the tool for HSE06 with many-body dispersion run on ZrTaS4 (P2/m), scheme: MBD-FI, parts: layers finished: exfoliation energy per unit area from dispersion-uncorrected HSE06 = -2.5 meV/Å^2